First-principles data

crystal	symmetry	functional	result
SrPt	P63/mmc	PBE	unit cell volume 112.7 Å³; number of formula units Z 2
antifluorite Li2Te	Fm-3m	vdW-DF3-opt2	cell volume (Z = 4) 271.0 Å³
CSi$_{7}$	Pm, No. 6	PET-MAD-S 1.6 (machine-learned potential)	conventional cell volume 138.4 Å³; number of atoms in the cell 8
Mo$_{3}$PN$_{4}$	R3m, No. 160	r2SCAN+rVV10	unit cell volume (hexagonal axes) 2537 Å³; number of formula units Z 30; volume per atom 10.57 Å³